Calculated properties

r2SCAN run on HoMn2Ge2 (space group I4/mmm) finished: quadrupole coupling size (Ge) = 42.0 MHz, highest NQR line (Ge) = 7.01 MHz
r²SCAN+rVV10 run on cubic TiW(110) [bcc (110)] on cubic SrTiO3(110) (remark: this method failed a lab check: work of separation) finished: work of separation = 2.40 J/m²